Ti3WAl2 [P4/mmm] was studied in PET-OMat-S (machine-learned potential), where its elastic constant C44 equals 86.44 GPa, its Poisson's ratio (Hill average) equals 0.297, its longitudinal speed of sound in a polycrystal equals 5.636 km/s, its transverse speed of sound in a polycrystal equals 3.028 km/s and its elastic Debye temperature equals 397.2 K. K2BaOsO5 [Immm] was studied in r2SCAN shifted to the HSE06 gap, where its refractive index at long wavelengths equals 2.27, its electronic permittivity equals 5.14, its refractive index at 589 nm equals 2.81, its birefringence at long wavelengths equals 0.357, its birefringence at 589 nm equals 1.428 and its onset of direct absorption at 1 per μm equals 1.52 eV. Within r2SCAN+rVV10, a body-centered tetragonal In(001)/cubic ScPtSb(110) stack (remark: this method failed a lab check: work of separation) is found to have a work of separation of 1.39 J/m². Within r2SCAN+rVV10, K2TlAs [P21/m] is found to have an energy above hull of 0.0 meV/atom, a cohesive energy of 2.25 eV/atom, a density of 4.29 g/cm³ and a formation energy with spin-orbit coupling of -0.448 eV/atom. Sc4GeSiC [Cmcm] was studied in r2SCAN, where its mean Bader basin volume (Sc) equals 11.5 Å³, its mean Bader basin volume (Ge) equals 35.3 Å³, its mean Bader basin volume (Si) equals 35.5 Å³ and its mean Bader basin volume (C) equals 15.5 Å³. Within r2SCAN, Sc2TaCo2 [Immm] is found to have a formation energy of -0.12 eV/atom. Within PBEsol, Ti3Fe2Pt [P4/mmm] is found to have a bulk modulus of 209 GPa. Within r2SCAN+rVV10 with HSE06 band edges, I4/mmm In(101) on P-6m2 GaSe(0001) (remark: this method failed a lab check: a barrier's change between two metals on one substrate) is found to have an electron barrier of 0.368 eV and a hole barrier of 1.41 eV. Within r2SCAN, Nb12PtAl3 [Pmmm] is found to have a colour CIELAB (L*) of 83, a colour CIELAB (a*) of 1, a colour CIELAB (b*) of 4 and a colour CIELAB (C*) of 4. Within r2SCAN, Ba3CoScO6 [R-3c] is found to have a r2SCAN gap without the coupling of 2.34 eV. KNp(AsO4)2 [C2/m] was studied in r2SCAN+U, where its volume equals 17.2 Å³/atom. Within r2SCAN+rVV10, TaPtS5 [Cmcm] is found to have a bulk modulus of 49 GPa. a cubic CoCr2O4(110)/cuprite Cu2O(110) stack was studied in r2SCAN+rVV10, where its work of separation equals 1.55 J/m², its shortest distance across equals 1.82 Å and its interface dipole equals 0.281 eV. Within r2SCAN+U, CuTi2O5 [C2/m] is found to have a volume of 11.4 Å³/atom. Within r2SCAN+rVV10, a monoclinic BiSe2(100)/tetragonal SrHCl(001) stack is found to have a work of separation of 0.323 J/m², a shortest distance across of 2.97 Å and an interface dipole of -0.565 eV. Within HSE06, calcium tetrahydroborate (Ca(BH4)2) [P42/m] is found to have an electronic permittivity of 2.72, a refractive index of 1.65, a birefringence of 0.031, a reflectance below the gap of 0.060 and an electronic polarisability of 8.50 Å³ per formula unit. Sn3O4 [Pbam] was studied in r2SCAN, where its electron effective mass equals 0.58 m_e. a cubic BaO(100)/orthorhombic SrBi2Ta2O9(100) stack was studied in r2SCAN+rVV10, where its shortest distance across equals 2.18 Å and its interface dipole equals -3.49 eV. Within AM05, Na2LiMoF6 [Fm-3m] is found to have a volume of 13.0 Å³/atom. Within HSE06, with r2SCAN's spin-orbit correction, ZnAlSbTe [R3m] is found to have a computed band gap in the photodiode of 1.83 eV. Within r2SCAN, Y3Pt2Ga9 [Immm] is found to have a resistivity times mean free path along worst axis of 36.0 ×10⁻¹⁶ Ω m². V5MnRu2 [I4/mmm] was studied in r2SCAN, where its magnetisation equals 0.004 T and its spin polarisation at Fermi level equals -54 %. The (100) surface plane of chromium dichloride (CrCl2) [Pnnm] (outermost layer Cl, subsurface Cr, from the bulk band edges) was studied in r2SCAN+U, where its surface electron affinity equals 4.52 eV. K4MnBr6 [R-3c] was studied in r2SCAN+U+rVV10, where its mean phonon frequency (K) equals 106 cm-1, its mean phonon frequency (Mn) equals 139 cm-1 and its mean phonon frequency (Br) equals 89 cm-1. Within r2SCAN, CaZrN2 [R-3m] is found to have an electronic permittivity of 8.59, an ionic permittivity of 69.2, a refractive index of 2.93, a birefringence of 0.311, a reflectance below the gap of 0.241 and an electronic polarisability of 9.09 Å³ per formula unit. Within r2SCAN, Zr2Rh2Ag [P4/mbm] is found to have a colour CIELAB (L*) of 74, a colour CIELAB (a*) of 2, a colour CIELAB (b*) of 0.00 and a colour CIELAB (C*) of 2. Within r2SCAN+U, Mg2FeF6 [P42/mnm] (at 600 K) is found to have a cubic forces at classical thermal displacements percent of harmonic of 29, a four phonon percent of heat carrying phonons scattering of 17 and a tunnelling percent of conductivity of 19. Within r2SCAN, Ni2PtSi [Fmmm] is found to have a shear modulus of 81.2 GPa, a Young's modulus of 218 GPa, a Poisson ratio of 0.34, a density of 11.9 g/cm³, a hydrostatic bulk modulus of 229 GPa and a universal anisotropy index of 0.33. Within r2SCAN+U, Mg2MnAsO6 [P1] (at 300 K) is found to have a lattice thermal conductivity of 13 W/(m K), an isotopically pure lattice thermal conductivity of 13 W/(m K), a lattice thermal conductivity in 100 nm grains of 8.0 W/(m K), a lattice thermal diffusivity of 4.2 mm²/s, an isochoric heat capacity of 3.05 MJ/(m³ K) and a heat capacity weighted anharmonic linewidth percent of frequency of 1.3. Ta4MoFe (100) [Cmmm] was studied in r2SCAN, where its work function equals 4.64 eV. RbCdUBr6 [P-31c] was studied in r2SCAN+U, where its field gradient Vzz (Rb) equals -0.97 ×10²¹ V/m², its field gradient's asymmetry (Rb) equals 0.00, its quadrupole coupling size (Rb) equals 3.13 MHz, its highest NQR line (Rb) equals 1.57 MHz, its field gradient Vzz (Cd) equals -0.73 ×10²¹ V/m² and its field gradient's asymmetry (Cd) equals 0.00. Within r2SCAN+rVV10 shifted to the HSE06 gap, AlICl6 [P21] is found to have an onset of direct absorption at 1 per μm of 3.59 eV, a computed onset above band gap of 0.17 eV, an onset of direct absorption at 10 per μm of 4.11 eV, a direct absorption at 589 nm of 0.00 per μm and an efficiency of an ideal solar cell 0.5 μm thick by direct absorption of 0.9 %.